DFT results

PBEsol predicts that rhombohedral ordered In0.2Ga0.8P0.2Sb0.8 (R3m, rhombohedral) has a conventional cell volume (hexagonal axes) of 839.9 Å³ and a number of atoms in the cell of 30. PET-OMat-S+D3(BJ) (machine-learned potential) gives tetragonal ordered Mg0.2Cd0.8S0.8Te0.2 (I-4m2, tetragonal) a cell volume (20 atoms) of 525.1 Å³ and a volume per atom of 26.26 Å³. PET-OMAD-S (machine-learned potential) predicts that tetragonal Ir-Rh-Ga compound IrRhGa4 (P4/mmm, tetragonal) has a conventional cell volume (Z = 1) of 100.6 Å³. PET-OMat-S (machine-learned potential) predicts that rhombohedral AuInSTe (R3m, rhombohedral) has a conventional cell volume (hexagonal axes) of 361.9 Å³, a number of atoms in the cell of 12 and a volume per atom of 30.16 Å³. PET-OMat-S (machine-learned potential) predicts that hexagonal V-Sn compound VSn2 (P6_222, hexagonal) has a conventional cell volume of 178.3 Å³ and a number of atoms in the cell of 9. WC gives Pd2Cl5F3 (Cm) a volume of the unit cell (20 atoms) of 370.9 Å³ and a volume per atom of 18.55 Å³. r2SCAN gives cubic sodium platinum arsenide (NaPtAs) (P2_13, cubic) a unit cell volume of 268.6 Å³, a number of formula units Z of 4 and a volume per atom of 22.38 Å³. r²SCAN+U gives tetragonal lithium iron fluoride (Li3FeF5) (I4_1, tetragonal) a conventional cell volume of 1431 Å³, a number of formula units Z of 16 and a volume per atom of 9.940 Å³. PBEsol predicts that trigonal ordered Cd0.375Hg0.625S0.5Se0.5 (P3m1, trigonal) has a cell volume V of 428.8 Å³ and a number of atoms in the cell of 16. rev-vdW-DF2 predicts that orthorhombic Sr3ZrHfTiO9 (Amm2, orthorhombic) has a unit-cell volume of 405.5 Å³ and a number of formula units Z of 2. r2SCAN predicts that hexagonal Hf-Pt-Al compound Hf6PtAl2 (P-62m, hexagonal) has a unit-cell volume of 181.3 Å³ and a number of atoms in the cell of 9. PBEsol predicts that trigonal Al3P2As (P3m1, trigonal) has a unit-cell volume (Z = 1) of 127.3 Å³. r2SCAN predicts that tetragonal terbium iron boride (TbFe2B2) (I4/mmm, tetragonal) has a unit cell volume of 119.9 Å³, a number of atoms in the cell of 10 and a volume per atom of 11.99 Å³. r2SCAN predicts that rhombohedral tantalum aluminum carbide (Ta5Al2C3) (R-3m, rhombohedral) has a volume of the unit cell (hexagonal axes) of 410.0 Å³ and a number of formula units Z of 3. r²SCAN+rVV10 gives triclinic barium lead sulfide (Ba3Pb5S8) (P1, triclinic) a unit cell volume of 468.6 Å³ and a number of formula units Z of 1. r2SCAN predicts that orthorhombic Ag2Ga2TeSe3 (Fmm2, orthorhombic) has a cell volume V of 838.0 Å³ and a number of formula units Z of 4. PBE predicts that tetragonal ruthenium bismuth bromide (RuBi4Br2) (I4/m, tetragonal) has a volume of the unit cell of 1019 Å³ and a number of formula units Z of 4. r2SCAN gives trigonal Mn-Fe-Ni compound Mn2FeNi9 (P-3m1, trigonal) a unit cell volume (Z = 1) of 132.6 Å³. SevenNet-0 (machine-learned potential) gives tetragonal Fe-Co-Ni compound Fe2Co3Ni (P4mm, tetragonal) a volume of the unit cell (6 atoms) of 66.70 Å³. r²SCAN+rVV10 predicts that rhombohedral Sb2S2Te (R3m, rhombohedral) has a unit cell volume (hexagonal axes) of 403.1 Å³ and a number of formula units Z of 3. PBEsol predicts that tetragonal Ca2ZrO2Se2 (I4/mmm, tetragonal) has a volume of the conventional unit cell of 261.0 Å³ and a number of atoms in the cell of 14. PBEsol predicts that trigonal indium gallium aluminum nitride (In4GaAl3N8) (P3m1, trigonal) has a cell volume V of 208.5 Å³ and a number of formula units Z of 1. MACE-MPA-0 (machine-learned potential) predicts that tetragonal BaO2 (I4/mmm) has a unit cell volume of 104.4 Å³, a number of atoms in the cell of 6 and a volume per atom of 17.41 Å³. HSE06 gives orthorhombic lutetium hafnium carbide (Lu2HfC2) (Immm, orthorhombic) a volume of the conventional unit cell of 169.7 Å³ and a number of atoms in the cell of 10.